formula; space group; functional; result
Ca₂Rh₄Sn₃; Cmce; r2SCAN; "perceptual lightness L* 79; CIELAB a* (+ red, − green) 1; colour coordinate b* 6; colour coordinate C* (CIELAB) 6"
alpha-Zr₅Si₄; -; r2SCAN; "one-dimensional r.m.s. amplitude of vibration of zirconium atoms at 0 K 0.034 Å; one-dimensional r.m.s. amplitude of vibration of silicon atoms at 0 K 0.047 Å"
TaNb₆Ir; Cmmm; r2SCAN; "unscreened plasma energy of the conduction electrons 6.08 eV; lowest of the three principal unscreened plasma energies 5.56 eV; lowest plasmon energy 12.41 eV; quasi-static Q_LSPR (−ε_1/ε_2) at 633 nm 0.35; absorptance averaged over the solar spectrum in the opaque limit 30 %; T_vis of a 10 nm film 16 %"
ReSTe; P6̄m2; r2SCAN+rVV10; calculated band-gap energy 0.00 eV